{"formula": "C4H6S4", "sg": "P-1", "xc": "r2SCAN+rVV10", "net moment [μB per atom]": 0.0}
{"formula": "La3OsIn", "sg": "Pm-3m", "xc": "r²SCAN", "net moment [μB per atom]": 0.0}
{"formula": "Ti4Be4Al", "sg": "Immm", "xc": "r²SCAN", "net moment [μB per atom]": 0.2}
{"formula": "Cs2KScF6", "sg": "Fm-3m", "xc": "r²SCAN", "net moment [μB per atom]": 0.0}
{"formula": "α-CsCrI3", "xc": "r²SCAN", "net moment [μB per atom]": 0.8}
{"formula": "ZrNiSiAs", "sg": "P4/nmm", "xc": "r²SCAN", "remark": "the magnetic order is undecided", "net moment [μB per atom]": 0.1}
{"formula": "LiIr2Sn", "sg": "Fm-3m", "xc": "PBEsol", "net moment [μB per atom]": 0.0}
{"formula": "As2Se3", "sg": "R-3m", "xc": "vdW-DF3-opt2", "net moment [μB per atom]": 0.0}
{"formula": "NaBa2H2I3", "sg": "Imm2", "xc": "r²SCAN", "net moment [μB per atom]": 0.0}
{"formula": "PaOF3", "sg": "Cc", "xc": "r2SCAN+rVV10", "net moment [μB per atom]": 0.0}
{"formula": "Ac3SnC", "sg": "Pm-3m", "xc": "r2SCAN+rVV10", "net moment [μB per atom]": 0.0}
{"formula": "C15 YNi2", "xc": "r²SCAN", "net moment [μB per atom]": 0.0}
{"formula": "Y2TiSb3", "sg": "R-3m", "xc": "PBE", "net moment [μB per atom]": 0.0}
{"formula": "Lu5Hf2Bi5", "sg": "P4/mmm", "xc": "r²SCAN", "net moment [μB per atom]": 0.0}
{"formula": "WCrMnAl", "sg": "F-43m", "xc": "PBE", "net moment [μB per atom]": 0.5}
{"formula": "Tl2MnPdCl6", "sg": "R32", "xc": "r2SCAN+U", "net moment [μB per atom]": 0.0}
{"formula": "NaIn2GaF6", "sg": "Fm-3m", "xc": "r²SCAN", "net moment [μB per atom]": 0.0}
{"formula": "LiBeH3", "sg": "Cc", "xc": "r²SCAN", "net moment [μB per atom]": 0.0}
{"formula": "Cs3PO3Se", "sg": "P2_1/m", "xc": "r²SCAN", "net moment [μB per atom]": 0.0}
{"formula": "Rb2MoO2F4", "sg": "Ama2", "xc": "r²SCAN", "net moment [μB per atom]": 0.0}
{"formula": "SiOI2", "sg": "Cmc2_1", "xc": "r2SCAN+rVV10", "net moment [μB per atom]": 0.0}
{"formula": "Pt4GeV", "sg": "P-6m2", "case": "+1.2% biaxial strain in the (0001) plane", "xc": "LAK", "net moment [μB per atom]": 0.3}
{"formula": "KBaP", "sg": "F-43m", "xc": "r²SCAN", "net moment [μB per atom]": 0.0}
{"formula": "6R-PbI2", "xc": "rev-vdW-DF2", "net moment [μB per atom]": 0.0}
{"formula": "K2FeCl6", "sg": "Fm-3m", "xc": "PBE", "net moment [μB per atom]": 0.2}
{"formula": "LiYS2", "sg": "P3m1", "xc": "r²SCAN", "net moment [μB per atom]": 0.0}
{"formula": "BaPb2MgF8", "sg": "P4/mmm", "xc": "HSE06", "net moment [μB per atom]": 0.0}
{"formula": "Co2O3", "sg": "C2/m", "xc": "r2SCAN+rVV10", "net moment [μB per atom]": 0.0}
{"formula": "Cs2HgO", "sg": "R3m", "xc": "r2SCAN+rVV10", "net moment [μB per atom]": 0.0}
{"formula": "vacancy-ordered double perovskite Rb2PdBr6", "xc": "r2SCAN+rVV10", "net moment [μB per atom]": 0.0}
{"formula": "Cs2CaMgCl6", "sg": "P-3m1", "xc": "r2SCAN+rVV10", "net moment [μB per atom]": 0.0}
{"formula": "ScCuSi", "sg": "P-62m", "xc": "r²SCAN", "net moment [μB per atom]": 0.0}